DFT results

Q: What does r²SCAN give for CaMgAl (space group Pmmn, #59)?
A: The energy above the hull (EAH) is 70 meV per atom, the cohesive energy of the solid is 2.64 eV atom⁻¹, the electronic DOS g(E_F) is 0.40 per eV per atom, the Sommerfeld constant without mass enhancement is 2.82 mJ/(mol K²) and the density is 1.93 g/cm^3.

Q: What does r²SCAN give for Pd₃Ga (space group I4/mcm, #140)?
A: The energy above the hull (EAH) is 15 meV per atom, the cohesive energy of the solid is 4.28 eV atom⁻¹, the electronic DOS g(E_F) is 0.50 per eV per atom, the Sommerfeld constant without mass enhancement is 4.72 mJ/(mol K²) and the density is 10.95 g/cm^3.

Task: estimate the r²SCAN+rVV10 result for BaPdP₂ (space group Amm2, #38).
Answer: energy above the hull (EAH) 113 meV per atom, cohesive energy of the solid 4.32 eV atom⁻¹, electronic DOS g(E_F) 0.50 per eV per atom, Sommerfeld constant without mass enhancement 4.76 mJ/(mol K²) and density 5.18 g/cm^3

Task: estimate the r²SCAN result for CoRh₅Ga₄ (space group P4/mmm, #123).
Answer: energy above the hull (EAH) 35 meV per atom, cohesive energy of the solid 4.91 eV atom⁻¹, electronic DOS g(E_F) 0.23 per eV per atom, Sommerfeld constant without mass enhancement 5.5 mJ/(mol K²) and density 10.55 g/cm^3

Q: What does r²SCAN+rVV10 give for PdSe₂ (space group Cmce, #64)?
A: The energy above the hull (EAH) is 26 meV per atom, the cohesive energy of the solid is 3.58 eV atom⁻¹, the electronic DOS g(E_F) is 0.30 per eV per atom, the Sommerfeld constant without mass enhancement is 2.13 mJ/(mol K²) and the density is 6.93 g/cm^3.
When PdSe2 (distorted pyrite-type orthorhombic, Pbca) is measured, the density is 6.77 g/cm³.

Task: estimate the r²SCAN result for NiCu₄Zn₃ (space group C2/m, #12).
Answer: energy above the hull (EAH) 58 meV per atom, cohesive energy of the solid 3.15 eV atom⁻¹, electronic DOS g(E_F) 0.31 per eV per atom, Sommerfeld constant without mass enhancement 5.84 mJ/(mol K²) and density 8.81 g/cm^3

Task: estimate the r²SCAN result for Nb₆CoGa (space group Pm3̄, #200).
Answer: energy above the hull (EAH) 47 meV per atom, cohesive energy of the solid 5.90 eV atom⁻¹, electronic DOS g(E_F) 1.00 per eV per atom, Sommerfeld constant without mass enhancement 18.96 mJ/(mol K²) and density 8.51 g/cm^3

Task: estimate the r²SCAN result for BaIr₂GeB (space group I4mm, #107).
Answer: energy above the hull (EAH) 23 meV per atom, cohesive energy of the solid 5.90 eV atom⁻¹, electronic DOS g(E_F) 0.54 per eV per atom, Sommerfeld constant without mass enhancement 6.35 mJ/(mol K²), density 10.28 g/cm^3 and SOC-corrected formation energy -0.612 eV atom⁻¹